Simulation summary

Task: estimate the r²SCAN result for orthorhombic La2Mg4RuPd in Amm2, No. 38.
Answer: unscreened intraband plasma energy 2.89 eV, minimum unscreened plasma energy over polarizations 2.00 eV, lowest-energy plasmon 10.94 eV, −Re(ε)/Im(ε) at a wavelength of 633 nm 0.19, solar absorptance of an opaque sample 40 % and T_lum (film thickness 10 nm) 27 %

Task: estimate the PBEsol result for orthorhombic Pb2GeSSe2 in Imm2, No. 44 (lattice fixed to that of Pb2SnSSe2) (remark: without LO-TO splitting).
Answer: top zone-centre optical mode 179 1/cm

Q: What does r²SCAN give for tetragonal Gd2Hg in I4/mmm, No. 139?
A: The average formation energy E_f for a vacancy set is 1.67 eV.

Q: What does r²SCAN give for tetragonal Co2AlB2 in P4/mbm, No. 127?
A: The absorptive part of the interband relative permittivity at 0.5 eV is 50, the absorptive part of the interband relative permittivity at 0.75 eV is 47, the absorptive part of the interband relative permittivity at 1 eV is 35, the absorptive part of the interband relative permittivity at 1.25 eV is 26, the absorptive part of the interband relative permittivity at 1.5 eV is 17 and the absorptive part of the interband relative permittivity at 2 eV is 9.3.

Task: estimate the r²SCAN result for Au5Zn2Al2 in C2/m.
Answer: C44 9.9 GPa, C55 35.1 GPa, C66 36.1 GPa, C15 10.4 GPa, C25 -16.4 GPa and C35 -11.3 GPa

Q: What does r2SCAN+rVV10 with HSE06 band edges give for a Se self-interstitial (Se_i) in tetragonal Cd2TeSe in P-4m2, No. 115 (at the defect's most favorable μ limit)?
A: The midgap formation energy is 1.51 eV.

Task: estimate the r²SCAN result for BaCaGe in Pnma.
Answer: atomic volume 33 Å^3/atom

Task: estimate the r²SCAN result for wurtzite silicon carbide.
Answer: hydrostatic pressure coefficient of the energy gap -6.7 meV/GPa, calculated band gap volume deformation potential 1.52 eV, calculated hydrostatic deformation potential of the lowest direct gap (dE/d ln V) -2.28 eV and bulk modulus B 228 GPa
Experiment gives SiC (3C, F-43m) a pressure slope of the gap of -4 meV/GPa (indirect gap, initial slope at zero pressure, corrected for TO(X) phonon shift, optical absorption). Experiment gives SiC (phase not stated) a bulk modulus of 220 GPa (approximate).

Task: estimate the a search for surface states (r2SCAN) result for beta-cadmium diphosphide in P43212, No. 96.
Answer: calculated energy depth to which empty surface states extend into the bandgap 0.00 eV, calculated extension of filled surface states into the gap from the valence band edge 0.00 eV and calculated part of the energy gap E_g taken up by surface states 0.00 eV

Q: What does r²SCAN give for Tl4Mo5O17 in P-1?
A: The electron DOS effective mass is 8.7 m_e, the CB effective density of states at room temperature is 6.5e+20 per cm³, the E_CB2 − E_CB1 is 0.02 eV, the hole effective mass m_p* is 3.4 m_e, the density of states effective mass of holes is 3.7 m_e and the effective density of states for holes at room temperature is 1.8e+20 per cm³.

Q: What does r²SCAN give for hexagonal Hf3Zr3CoGa2 in P-62m, No. 189?
A: The Hf 5d PDOS at E_F (states/eV/Hf atom) is 0.98, the Zr 4d PDOS at E_F (states/eV/Zr atom) is 1.33, the Co 3d PDOS at E_F (states/eV/Co atom) is 0.64, the Ga 4s PDOS at E_F (states/eV/Ga atom) is 0.022 and the Ga 4p PDOS at E_F (states/eV/Ga atom) is 0.34.

Q: What does r2SCAN+rVV10 with HSE06 band edges give for interstitial H in NbS3 in P21/c (in the growth that favours it most)?
A: The E_form at the VBM (q = 0) is 1.46 eV and the E_form at the VBM (q = -1) is 2.24 eV.